With DFT (PBEsol), we obtain for In3Ga2Bi2 (C2/m) a conventional cell volume (Z = 2) of 370.7 Å³. Calculations on orthorhombic vanadium oxide VO₂ (Pmc2₁, #26) with revTPSS (remark: not the ground state) yield a conventional cell volume of 129.8 Å³, a number of formula units Z of 4 and a volume per atom of 10.82 Å³. With rVV10, we obtain for triclinic C₁₈H₄Cl₄Sb₄S₄ (P-1, #2) a conventional cell volume (34 atoms) of 583.9 Å³. With r2SCAN+rVV10, we obtain for Cs6BrCl (Fm-3m) a conventional cell volume (32 atoms) of 2790 Å³.